DFT results

| compound | space group | theory | result | measured |
|---|---|---|---|---|
| ordered Hf2Sn0.5Si0.5C | P-6m2, no. 187 | DFT (r2SCAN) | energy above the ground-state hull 87 meV per atom; cohesive energy 6.91 eV per atom; electronic DOS g(EF) 0.28 per eV per atom; band value of the electronic specific heat coefficient 2.64 mJ/(mol K²); calculated density 11.21 g cm⁻³; ΔHf (incl. SOC) -0.840 eV per atom | - |
| Au4GeP10 | R3m, no. 160 | DFT (r2SCAN) | energy above the ground-state hull 35 meV per atom; cohesive energy 3.52 eV per atom; electronic DOS g(EF) 0.10 per eV per atom; band value of the electronic specific heat coefficient 3.5 mJ/(mol K²); calculated density 6.82 g cm⁻³; ΔHf (incl. SOC) -0.099 eV per atom | - |
| CaLa2Sn5 | Cmcm, no. 63 | DFT (r2SCAN) | energy above the ground-state hull 5 meV per atom; cohesive energy 4.01 eV per atom; electronic DOS g(EF) 0.46 per eV per atom; band value of the electronic specific heat coefficient 8.72 mJ/(mol K²); calculated density 6.59 g cm⁻³; ΔHf (incl. SOC) -0.730 eV per atom | - |
| FeNi | Pnma, no. 62 | DFT (r2SCAN) | energy above the ground-state hull 52 meV per atom; cohesive energy 4.71 eV per atom; electronic DOS g(EF) 0.74 per eV per atom; band value of the electronic specific heat coefficient 3.50 mJ/(mol K²); calculated density 8.44 g cm⁻³ | FeNi (tetrataenite, P4/mmm): density 8.275 g/cm³ (calculated from cell) |
| Ba2PtZn3Sn4 | P-4m2, no. 115 | DFT (r2SCAN) | energy above the ground-state hull 65 meV per atom; cohesive energy 3.25 eV per atom; electronic DOS g(EF) 0.40 per eV per atom; band value of the electronic specific heat coefficient 9.5 mJ/(mol K²); calculated density 7.49 g cm⁻³; ΔHf (incl. SOC) -0.521 eV per atom | - |
| AcC2 | I4/mmm, no. 139 | DFT (r2SCAN) | energy above the ground-state hull 7 meV per atom; cohesive energy 6.51 eV per atom; electronic DOS g(EF) 0.32 per eV per atom; band value of the electronic specific heat coefficient 2.28 mJ/(mol K²); calculated density 7.30 g cm⁻³; ΔHf (incl. SOC) -0.248 eV per atom | - |
| PaFe3B | Pm-3m, no. 221 | DFT (r2SCAN) | energy above the ground-state hull 127 meV per atom; cohesive energy 5.40 eV per atom; electronic DOS g(EF) 0.28 per eV per atom; band value of the electronic specific heat coefficient 3.30 mJ/(mol K²); calculated density 11.03 g cm⁻³; ΔHf (incl. SOC) -0.116 eV per atom | - |
| Y2Sc2C2N | C2/m, no. 12 | DFT (r2SCAN) | energy above the ground-state hull 95 meV per atom; cohesive energy 6.08 eV per atom; electronic DOS g(EF) 0.09 per eV per atom; band value of the electronic specific heat coefficient 1.47 mJ/(mol K²); calculated density 4.41 g cm⁻³ | - |
| IrPt2Au | R-3m, no. 166 | DFT (r2SCAN) | energy above the ground-state hull 84 meV per atom; cohesive energy 5.39 eV per atom; electronic DOS g(EF) 0.97 per eV per atom; band value of the electronic specific heat coefficient 9.16 mJ/(mol K²); calculated density 20.84 g cm⁻³; ΔHf (incl. SOC) 0.075 eV per atom | - |
| Cr3GaN | P-4m2, no. 115 | DFT (r2SCAN) | energy above the ground-state hull 41 meV per atom; cohesive energy 3.97 eV per atom; electronic DOS g(EF) 0.48 per eV per atom; band value of the electronic specific heat coefficient 5.70 mJ/(mol K²); calculated density 6.35 g cm⁻³ | - |
| Sc5Rh6Ga | Immm, no. 71 | DFT (r2SCAN) | energy above the ground-state hull 19 meV per atom; cohesive energy 5.68 eV per atom; electronic DOS g(EF) 0.21 per eV per atom; band value of the electronic specific heat coefficient 6.0 mJ/(mol K²); calculated density 7.92 g cm⁻³ | - |
| Sr5Ga6 | Cmmm | DFT (r2SCAN) | energy above the ground-state hull 18 meV per atom; cohesive energy 2.88 eV per atom; electronic DOS g(EF) 0.67 per eV per atom; band value of the electronic specific heat coefficient 17.4 mJ/(mol K²); calculated density 4.34 g cm⁻³ | - |
| Cs2Cu2NbTe4 | C222, no. 21 | r2SCAN+rVV10 | energy above the ground-state hull 63 meV per atom; cohesive energy 3.62 eV per atom; electronic DOS g(EF) 0.23 per eV per atom; band value of the electronic specific heat coefficient 4.86 mJ/(mol K²); calculated density 5.72 g cm⁻³; ΔHf (incl. SOC) -0.662 eV per atom | - |
| Ba3NiSn4 | Pmmn, no. 59 | DFT (r2SCAN) | energy above the ground-state hull 122 meV per atom; cohesive energy 3.55 eV per atom; electronic DOS g(EF) 0.68 per eV per atom; band value of the electronic specific heat coefficient 12.80 mJ/(mol K²); calculated density 5.95 g cm⁻³; ΔHf (incl. SOC) -0.575 eV per atom | - |
| Sr4In5Sn6 | Cmc2_1, no. 36 | DFT (r2SCAN) | energy above the ground-state hull 24 meV per atom; cohesive energy 3.07 eV per atom; electronic DOS g(EF) 0.26 per eV per atom; band value of the electronic specific heat coefficient 9.2 mJ/(mol K²); calculated density 5.75 g cm⁻³; ΔHf (incl. SOC) -0.488 eV per atom | - |
| Cr3IrB3 | Cmcm | DFT (r2SCAN) | energy above the ground-state hull 99 meV per atom; cohesive energy 5.45 eV per atom; electronic DOS g(EF) 0.35 per eV per atom; band value of the electronic specific heat coefficient 5.74 mJ/(mol K²); calculated density 9.16 g cm⁻³; ΔHf (incl. SOC) -0.287 eV per atom | - |
| Sr2NiIrAl4 | Amm2, no. 38 | DFT (r2SCAN) | energy above the ground-state hull 20 meV per atom; cohesive energy 4.30 eV per atom; electronic DOS g(EF) 0.48 per eV per atom; band value of the electronic specific heat coefficient 9.04 mJ/(mol K²); calculated density 5.15 g cm⁻³; ΔHf (incl. SOC) -0.574 eV per atom | - |
| BaMnIrP2 | I-4m2, no. 119 | DFT (r2SCAN) | energy above the ground-state hull 70 meV per atom; cohesive energy 4.79 eV per atom; electronic DOS g(EF) 0.29 per eV per atom; band value of the electronic specific heat coefficient 3.40 mJ/(mol K²); calculated density 7.43 g cm⁻³; ΔHf (incl. SOC) -0.954 eV per atom | - |
| MnFeRuGa | Cm | DFT (r2SCAN) | energy above the ground-state hull 85 meV per atom; cohesive energy 4.42 eV per atom; electronic DOS g(EF) 0.41 per eV per atom; band value of the electronic specific heat coefficient 3.92 mJ/(mol K²); calculated density 8.87 g cm⁻³ | - |
| CoSeS | P213 | DFT (r2SCAN) | energy above the ground-state hull 24 meV per atom; cohesive energy 3.78 eV per atom; electronic DOS g(EF) 0.29 per eV per atom; band value of the electronic specific heat coefficient 2.07 mJ/(mol K²); calculated density 6.07 g cm⁻³ | - |
| Ir4Zn3Ga | I4/mmm, no. 139 | DFT (r2SCAN) | energy above the ground-state hull 24 meV per atom; cohesive energy 4.77 eV per atom; electronic DOS g(EF) 0.36 per eV per atom; band value of the electronic specific heat coefficient 6.80 mJ/(mol K²); calculated density 15.82 g cm⁻³; ΔHf (incl. SOC) -0.272 eV per atom | - |
| Sc2TiIr3 | P4/mmm | DFT (r2SCAN) | energy above the ground-state hull 17 meV per atom; cohesive energy 6.74 eV per atom; electronic DOS g(EF) 0.42 per eV per atom; band value of the electronic specific heat coefficient 5.94 mJ/(mol K²); calculated density 12.29 g cm⁻³; ΔHf (incl. SOC) -1.038 eV per atom | - |
| La6C2NS3 | C2/m, no. 12 | DFT (r2SCAN) | energy above the ground-state hull 28 meV per atom; cohesive energy 5.93 eV per atom; electronic DOS g(EF) 0.20 per eV per atom; band value of the electronic specific heat coefficient 5.6 mJ/(mol K²); calculated density 5.82 g cm⁻³ | - |
| ScTi3As2 | I4mm, no. 107 | DFT (r2SCAN) | energy above the ground-state hull 14 meV per atom; cohesive energy 4.99 eV per atom; electronic DOS g(EF) 0.57 per eV per atom; band value of the electronic specific heat coefficient 8.10 mJ/(mol K²); calculated density 5.55 g cm⁻³ | - |